Formula, Space group, Theory, Remark, Result
ordered Hg₀.₂₅Cd₀.₇₅Te, No. 215, r2SCAN+rVV10 with HSE06 band edges, -, p-type limit of E_F − E_V -0.16 eV; n-type doping limit below the CBM -0.17 eV
ordered SnTe₀.₅S₁.₅, No. 12, r2SCAN+rVV10 with HSE06 band edges, -, p-type limit of E_F − E_V 0.44 eV; n-type doping limit below the CBM -0.85 eV
AgCuCdSiSe₄, No. 82, r2SCAN with HSE06 band edges, only lower bounds, p-type limit of E_F − E_V 0.39 eV; n-type doping limit below the CBM 0.50 eV
beta-Y2Si2O7, C2/m, r2SCAN with HSE06 band edges, -, p-type limit of E_F − E_V 1.63 eV; n-type doping limit below the CBM 0.85 eV
BaSn₂O₃, No. 15, r2SCAN with HSE06 band edges, -, p-type limit of E_F − E_V -0.16 eV
aluminum nitride, -, r2SCAN with HSE06 band edges, -, p-type limit of E_F − E_V 0.23 eV; n-type doping limit below the CBM -0.21 eV